First-principles data

triclinic LiCrV(PO4)2(OH)2 in P1; r²SCAN+U; Cr 3d PDOS per atom integrated over occupied states: 4.0; occupied Cr 3d band center relative to the valence band maximum: -2.34 eV; V 3d PDOS per atom integrated over occupied states: 2.9; occupied V 3d band center relative to the valence band maximum: -3.54 eV; H 1s PDOS per atom integrated over occupied states: 0.3; occupied H 1s band center relative to the valence band maximum: -6.67 eV
α-quartz SiO2 in P3221, C on O's site next to Hf on Si's site; HSE06 (remark: C_O–Hf_Si(-1) has rearranged away from the named sites); total spin moment for q = -1: 1 Bohr magnetons
trigonal CeFeBr6 in P-31m; r²SCAN+U+rVV10; energy above the hull (EAH): 43 meV per atom; calculated density: 4.41 g/cm3
Mg6CuIn in I4/mmm; r2SCAN; computed bandgap: 0.00 eV
HfTiFeIr in F-43m, neutral Hf-on-Ir antisite, 32-atom cell, from the pure elements; r2SCAN (remark: doubtful); formation energy: 3.89 eV
orthorhombic sodium iron phosphate in Pnma; r²SCAN+U; modulus of elasticity in shear: 46.7 GPa; modulus of elasticity in tension: 120 GPa; negative ratio of transverse to axial strain: 0.29; calculated density: 3.72 g/cm3; hydrostatic bulk modulus: 94.5 GPa; universal elastic anisotropy index: 0.37; vs lab value: density = 3.66 g/cm³ (maricite)
Rb4PbO3 in Pbca; r²SCAN shifted to the HSE06 gap; static refractive index n(0): 1.89; optical dielectric constant: 3.58; n at 589 nm: 1.99; long-wavelength birefringence: 0.030; birefringence at 589 nm: 0.034; Abbe no.: 11
orthorhombic Rb2Mg5As4 in Cmcm, C incorporated on the As sublattice (C_As), on the 8g position, fractional coordinates 0.16, 0.75, 0.25; r²SCAN+rVV10 with HSE06 band edges (remark: further charges may be stable); number of unpaired electrons in the 0 charge state: 1; number of unpaired electrons in the -1 charge state: 0.00
rhombohedral potassium iodate in R3m; HSEsol; ΔHf: -0.92 eV per atom; vs lab value: KIO3 (P1): formation enthalpy = -119.5 kcal/mol (single crystal, 298 K)
jeppeite (potassium hexatitanate), at 300 kelvin; r2SCAN; third- to second-order force ratio F3/F2 in percent at classical thermal displacements: 14; percentage contribution of four-phonon processes to the scattering of heat-carrying phonons: 7; 100 × κC/(κP + κC): 17
rhombohedral magnesium sulfide in R3m, holes; HSE06+SOC; thermoelectric power at 900 K and a carrier density of 1e+18 cm⁻³: 804 μV K⁻¹; thermoelectric power at 900 K and a carrier density of 1e+19 cm⁻³: 606 μV K⁻¹; thermoelectric power at 900 K and a carrier density of 1e+20 cm⁻³: 410 μV K⁻¹; thermoelectric power at 900 K and a carrier density of 1e+21 cm⁻³: 226 μV K⁻¹
trigonal HgGaBr in P3m1; r²SCAN+rVV10; spectral reflectance R(λ) at 450 nm: 43 %; spectral reflectance R(λ) at 550 nm: 41 %; spectral reflectance R(λ) at 633 nm: 37 %; spectral reflectance R(λ) at 650 nm: 37 %
monoclinic Ge2BiInSe5 in Cm; PET-OMat-S (machine-learned potential); min. optical phonon freq. at Γ (imag. as negative): -84.55 cm-1
orthorhombic dicalcium manganate in Pbam; r²SCAN+U; ⟨V_Bader⟩(Ca): 11.3 Å3; ⟨V_Bader⟩(Mn): 7.2 Å3; ⟨V_Bader⟩(O): 13.1 Å3
titanium trialuminide (101)/yttrium orthosilicate (11-1); r²SCAN+rVV10; d_min (film–substrate): 1.77 angstrom; dipole-induced potential shift at the interface: 1.91 eV
hexagonal BaSr2Y6O12 in P-6; r2SCAN; maximum polar LO phonon wavenumber: 614 cm-1
orthorhombic FeSi4O4 in Cmmm; PBEsol+DMFT; largest long-lived d-shell local moment in the paramagnetic state: 2.470 Bohr magnetons; highest instantaneous on-site magnetic moment of the d electrons: 2.711 Bohr magnetons
tetragonal Cu3GeTe4 in I-42m, neutral vacant Te site (Va_Te), Te-rich growth conditions; r²SCAN+rVV10; formation energy: 2.16 eV
GdV2O4 in C2; r²SCAN+U; energy above the hull (EAH): 54 meV per atom; calculated density: 6.66 g/cm3
H-lanthanum borate in P21/m, holes; HSE06+SOC; largest ratio of power factor to scattering time at 300 K: 7.0 ×10¹⁰ W/(m K² s); largest ratio of power factor to scattering time at 600 K: 18 ×10¹⁰ W/(m K² s); largest ratio of power factor to scattering time at 900 K: 29 ×10¹⁰ W/(m K² s)
tetragonal NiAu3 in P4/mmm, (001) in-plane biaxial strain of -1.5%; MACE-MPA-0 (machine-learned potential); min. optical phonon freq. at Γ (imag. as negative): 55.73 cm-1
Rb2NaFeF6 in Fm-3m, at 300 K; r²SCAN+U; third- to second-order force ratio F3/F2 in percent at classical thermal displacements: 25; percentage contribution of four-phonon processes to the scattering of heat-carrying phonons: 18; 100 × κC/(κP + κC): 13
orthorhombic Co7Ge in Cmcm, double counting: fixed, bands: r2scan, kelvin: 600; r²SCAN+DMFT at 600 K with a fixed double counting; relative DMFT spectral weight of the magnetic ions at the poorer gap edge (taken as 0 for no gap or a gap set by a wide band): 0.00 %
tetragonal NbGeAs in P4/nmm; PBEsol; ΔHf: -0.53 eV per atom